First-principles data

Formula  Symmetry  Functional  Remark  Largest atomic moment [μB]  Magnetisation [T]  Size of the spin polarisation at Fermi level [%]
Fe₂Mn₆Nb₃B₄  Immm  r2SCAN  the magnetic order is undecided  3.68  0.69  27